According to r²SCAN, β-sodium metavanadate (#62) has a unit cell volume (Z = 4) of 274.0 Å³ and a volume per atom of 13.70 Å³.
At the r²SCAN+rVV10 level, Ca7PbSe6S2 (#123) shows a unit cell volume of 408.3 Å³ and a number of formula units Z of 1.